Q: What does r2SCAN+U give for Mg1 Ni4 O8 (space group R$\bar{3}$m)?
A: The volumetric mass density is 4.81 g/cm³ and the decomposition energy (negative if stable) is 57 meV/atom.